With r2SCAN, we obtain for TaRh (P4/mmm, #123) a shear modulus μ of 88.4 GPa, an elastic modulus of 238 GPa, a ν of 0.35, a crystallographic density Dx of 15.1 g/cc, a bulk modulus of 257 GPa and a universal anisotropic index of 1.5.
Calculations on Ag7TaS6 (Cm) with r2SCAN yield a ΔHf of -0.37 eV per atom.
With r2SCAN, we obtain for SrPtN (P4/mmm) a bulk modulus K of 100 GPa.
Calculations on ZrMoN2 (P-6) with PET-OMAD-S (machine-learned potential) yield an elastic constant C44 of 149.3 GPa, a Poisson's ratio (Voigt–Reuss–Hill average) of 0.287, a vL (polycrystal) of 7.562 km/s, a transverse elastic wave velocity in the polycrystal of 4.135 km/s and a Debye temperature from elastic constants of 607.6 K.